Calculated properties

Crystal	Space group	Case	Method	κ-weighted median phonon group velocity for transport along the least conductive direction [km/s]	Median lifetime of phonons carrying heat along the worst-conducting direction [ps]
Cr5RbS8	#12	T/K = 300	r2SCAN	1.8	19